Q: What does DFT-PBEsol give for La3YSe8 in Cm?
A: The mean electron effective mass is 0.33 electron masses.

Task: estimate the DFT-r2SCAN result for V4FeRu in P4/mmm.
Answer: states at the Fermi level 0.72 per eV per atom

Q: What does HSE06+BSE give for CaPS3 in R-3 (uniaxial strain ε = +4.5% along [1-100])?
A: The binding energy of the lowest direct exciton is 0.610 eV and the refractive index at 589 nm with excitons is 2.371.

Task: estimate the PET-MAD-S 1.6 (machine-learned potential) result for orthorhombic LaGaO3 in Pnma (+3% shear strain between [001] and [010]).
Answer: energy relative to the unstrained cell 3.204 meV/atom and shear stress 2.879 GPa

Q: What does DFT-r2SCAN give for Ba2NiCuN in P4/mmm?
A: The mean Bader basin volume (Ba) is 26.6 Å³, the mean Bader basin volume (Ni) is 19.3 Å³, the mean Bader basin volume (Cu) is 29.0 Å³ and the mean Bader basin volume (N) is 14.0 Å³.

Task: estimate the r2SCAN+rVV10 result for Pt3RhSe8 in R-3m.
Answer: field gradient Vzz (Rh) 4.47 ×10²¹ V/m² and field gradient's asymmetry (Rh) 0.00

Task: estimate the DFT-HSE06 result for a (100)-oriented akermanite dicalcium magnesium disilicate surface (outermost layer O, subsurface Ca, from the bulk band edges).
Answer: surface ionization energy 8.48 eV

Q: What does vdW-DF give for HfSn2SSe5 in P3m1 (uniaxial strain ε = +0.75% along [1-100])?
A: The calculated band gap is 0.75 eV.

Q: What does r2SCAN+U and PBEsol+U give for SnV4S8 in F-43m (remark: signs depend on the cell's orientation)?
A: The piezoelectric strain coefficient (d14) is 1.2 pC/N, the piezoelectric strain coefficient (d16) is 1.0 pC/N, the piezoelectric strain coefficient (d21) is 2.2 pC/N, the piezoelectric strain coefficient (d22) is -1.0 pC/N, the piezoelectric strain coefficient (d23) is -0.9 pC/N and the piezoelectric strain coefficient (d25) is 1.4 pC/N.

Q: What does DFT-r2SCAN give for La3Au2Ga3 in Cmcm?
A: The interband ε2 (0.5 eV) is 58, the interband ε2 (0.75 eV) is 40, the interband ε2 (1 eV) is 36, the interband ε2 (1.25 eV) is 30, the interband ε2 (1.5 eV) is 21 and the interband ε2 (2 eV) is 17.

Task: estimate the DFT-r2SCAN result for LuPtC2 in P4/nmm (on the lattice of LuNiC2).
Answer: density of states within about 0.2 eV of the Fermi level 0.185 states/eV per atom

Q: What does DFT-r2SCAN give for Ti6CuGa in P4/mmm?
A: The largest atomic moment is 0.54 μB, the magnetisation is 0.00 T, the size of the spin polarisation at Fermi level is 0.00 % and the lead of parallel spins over the best other order is -10 meV per magnetic atom.

Q: What does LAK give for L21 Ni2HfGa?
A: The formation energy is -0.47 eV per atom.

Q: What does r2SCAN+U give for potassium chromium(III) sulfate (KCr(SO4)2) in P-3?
A: The mean Bader charge (K) is 0.91 e, the mean Bader charge (Cr) is 2.01 e, the mean Bader charge (S) is 4.10 e and the mean Bader charge (O) is -1.39 e.

Q: What does DFT-r2SCAN give for a (001)-oriented Ti5NbPt2 surface in P-4m2 (outermost layer half a layer of Ti, subsurface Ti2Pt)?
A: The outer atoms move out from slab middle (Ti) is -0.08 Å.

Q: What does HISS give for Ni3Ga in I4/mmm?
A: The bulk modulus is 206 GPa.

Task: estimate the DFT-r2SCAN result for CsLuO2 in P63/mmc.
Answer: formation energy -2.87 eV per atom

Task: estimate the DFT-r2SCAN result for ScVO3 in R3c.
Answer: highest zone-centre vibration of the computed cell 622.0 cm⁻¹, largest spin moment on one atom 1.618 μB and energy of mixing from V2O3 and Sc2O3 in the R-3c structure 17.15 meV/atom

Task: estimate the HSE06+SOC result for conduction electrons in LuIrSi in Pnma.
Answer: highest power factor over relaxation time (300 K) 0.80 ×10¹⁰ W/(m K² s), highest power factor over relaxation time (600 K) 2.3 ×10¹⁰ W/(m K² s) and highest power factor over relaxation time (900 K) 4.0 ×10¹⁰ W/(m K² s)

Task: estimate the PET-MAD-S 1.6+D3(BJ) (machine-learned potential) result for Rb2CdF2Cl2 in I4/mmm (at 4.5 GPa) (remark: without LO-TO splitting).
Answer: highest zone-center phonon frequency 426 cm⁻¹

Q: What does HSE06+SOC give for zinc telluride (ZnTe) in P6422?
A: The undoped Seebeck coefficient (900 K) is -225 μV/K.

Q: What does r2SCAN+rVV10 give for C12H15Br3 in P-1?
A: The mean Bader basin volume (C) is 9.3 Å³, the mean Bader basin volume (H) is 6.1 Å³ and the mean Bader basin volume (Br) is 35.8 Å³.

Task: estimate the r2SCAN+SOC result for NaSc(SeO3)2 in Pnma.
Answer: valence spin splitting 0.00 meV, valence spin splitting coefficient α 0.00 eV Å, conduction spin splitting 0.00 meV and conduction spin splitting coefficient α 0.00 eV Å

Task: estimate the DFT-r2SCAN result for K2OsO2Cl4 in I4/mmm.
Answer: mean Bader basin volume (K) 21.3 Å³, mean Bader basin volume (Os) 11.9 Å³, mean Bader basin volume (O) 18.4 Å³ and mean Bader basin volume (Cl) 30.2 Å³